Calculated properties

Calculations on Hf$_5$Sb$_4$ [#87] with r2SCAN meta-GGA yield a unit cell volume (18 atoms) of 452.9 Å³. With r2SCAN meta-GGA, we obtain for Mg$_2$SnO$_4$ [#55] a unit cell volume (14 atoms) of 155.3 Å³ and a volume per atom of 11.09 Å³. Calculations on LiGaSe$_2$ [#115] with GGA-PBEsol yield a unit cell volume (4 atoms) of 90.81 Å³ and a volume per atom of 22.70 Å³. Calculations on Y$_4$Ga$_2$Al [#166] with SevenNet-0 (machine-learned potential) yield a unit cell volume (hexagonal axes) of 554.4 Å³ and a number of formula units Z of 3. With r2SCAN meta-GGA, we obtain for CsMgNpSe2S [Cmcm] a unit cell volume of 764.2 Å³ and a number of atoms in the cell of 24. With r2SCAN meta-GGA, we obtain for VGe2 [Fmmm] a unit cell volume of 173.6 Å³ and a number of formula units Z of 4. With r2SCAN meta-GGA, we obtain for ScW$_2$B$_3$ [#63] a unit cell volume of 259.2 Å³ and a number of atoms in the cell of 24. With Stillinger-Weber (force field), we obtain for HgZnTe$_2$ [#156] a unit cell volume of 123.5 Å³, a number of formula units Z of 1 and a volume per atom of 30.88 Å³. Calculations on VSi$_2$ [#139] with GGA-PBEsol yield a unit cell volume (6 atoms) of 75.12 Å³. Calculations on CaZn$_2$P$_2$ [#164] with HSE06 hybrid DFT yield a unit cell volume (Z = 1) of 96.50 Å³. Calculations on Te$_2$Cl [#12] with r²SCAN+D4 yield a unit cell volume (12 atoms) of 385.8 Å³. Calculations on Nb$_{11}$Ta [#65] with GGA-PBEsol yield a unit cell volume of 420.6 Å³, a number of formula units Z of 2 and a volume per atom of 17.53 Å³. Calculations on Ni2AlSi2 [P-3m1] with rMS-RPBEl yield a unit cell volume (5 atoms) of 63.38 Å³. Calculations on Rb$_3$Zn$_4$GaF$_{12}$ [#107] with r²SCAN+rVV10 yield a unit cell volume of 541.6 Å³ and a number of formula units Z of 2. With r2SCAN meta-GGA, we obtain for Ti$_2$CO [#160] a unit cell volume (hexagonal axes, Z = 3) of 120.5 Å³. With r2SCAN meta-GGA, we obtain for Fe3RhSi4 [R3] (remark: doubtful) a unit cell volume (hexagonal axes, Z = 3) of 275.8 Å³ and a volume per atom of 11.49 Å³. With r²SCAN+rVV10, we obtain for ScAs$_3$S$_6$ [#2] a unit cell volume (Z = 8) of 1806 Å³. Calculations on Nb$_2$GeS [#44] with SevenNet-0 (machine-learned potential) yield a unit cell volume of 135.0 Å³, a number of atoms in the cell of 8 and a volume per atom of 16.88 Å³. Calculations on BeCu$_2$BrCl$_3$ [#8] with GGA-PBEsol yield a unit cell volume (Z = 2) of 283.9 Å³. Calculations on NiB [#141] with r2SCAN meta-GGA yield a unit cell volume (16 atoms) of 126.6 Å³ and a volume per atom of 7.910 Å³. With GGA-PBE, we obtain for PtPd [#141] a unit cell volume of 123.2 Å³ and a number of formula units Z of 4. Calculations on Be$_5$Pd [#216] with HSE06 hybrid DFT yield a unit cell volume (24 atoms) of 211.8 Å³ and a volume per atom of 8.823 Å³. With r²SCAN+rVV10, we obtain for Zr$_3$TaS$_8$ [#166] a unit cell volume (hexagonal axes) of 800.6 Å³ and a number of formula units Z of 3. With r2SCAN meta-GGA, we obtain for Ti$_3$GeSi$_5$ [#5] a unit cell volume (18 atoms) of 257.0 Å³. With optPBE-vdW, we obtain for SrPbCu2O2Se2 [P3m1] a unit cell volume (8 atoms) of 165.0 Å³. With PET-MAD-S 1.6 (machine-learned potential), we obtain for TiAuGa [#187] (remark: doubtful: it relaxed to a cell whose proportions differ from the given one's by over 8%) a unit cell volume (Z = 2) of 100.8 Å³. With GGA-PBEsol, we obtain for LaCr$_{12}$ [#139] a unit cell volume of 337.9 Å³ and a number of formula units Z of 2. With r²SCAN+rVV10, we obtain for RbKSiS3 [C2/m] a unit cell volume (24 atoms) of 663.6 Å³. With r²SCAN+rVV10, we obtain for La$_2$AlSb$_4$ [#115] a unit cell volume (Z = 1) of 205.3 Å³ and a volume per atom of 29.33 Å³. Calculations on TaNiGe [#187] with DFT-LDA yield a unit cell volume (3 atoms) of 40.81 Å³ and a volume per atom of 13.60 Å³. Calculations on LuTaC$_2$ [#166] with HSE06 hybrid DFT yield a unit cell volume (hexagonal axes, 12 atoms) of 149.8 Å³ and a volume per atom of 12.48 Å³. Calculations on GaSeS [#53] with PET-MAD-S 1.6 (machine-learned potential) yield a unit cell volume (Z = 4) of 289.7 Å³.